Simulation summary

## RaAc2MnS5 in I4/mcm
r2SCAN+rVV10 results
net magnetic moment μ: 0.00 μ_B/atom

## KFe(SO5)(SO4) in P21/m
r2SCAN+U results
net magnetic moment μ: 0.00 μ_B/atom

## full-Heusler MnCo2Sb
DFT (r2SCAN) results
net magnetic moment μ: 1.50 μ_B/atom

## Co2MnHf3 in P4/mmm, No. 123
DFT (r2SCAN) results
net magnetic moment μ: 0.22 μ_B/atom

## Sn3InAu10Co2 in Cm, No. 8, magnetic moments reversed on every other (110) plane
hybrid DFT (HSE06) results
net magnetic moment μ: 0.00 μ_B/atom

## CoSrO2 in I-42d, No. 122
r2SCAN+U results
net magnetic moment μ: 0.00 μ_B/atom

## CeK3Sb2O6 in P-3m1, No. 164
r2SCAN+U results
net magnetic moment μ: 0.08 μ_B/atom

## YNa2Cs3F9 in P-3m1, No. 164
DFT (r2SCAN) results
net magnetic moment μ: 0.07 μ_B/atom